First-principles data

| crystal | space group | system | functional | Seebeck coefficient at 900 K (doping 1e+18 per cm³) [μV/K] | Seebeck coefficient at 900 K (doping 1e+19 per cm³) [μV/K] | Seebeck coefficient at 900 K (doping 1e+20 per cm³) [μV/K] | Seebeck coefficient at 900 K (doping 1e+21 per cm³) [μV/K] |
|---|---|---|---|---|---|---|---|
| orthorhombic MgCu2SiS4 | Pmn21 | hole carriers | r2SCAN+SOC | 755 | 557 | 361 | 182 |
| Mg2AuGaSe4 | I-42m | holes | HSE06+SOC | 817 | 619 | 421 | 228 |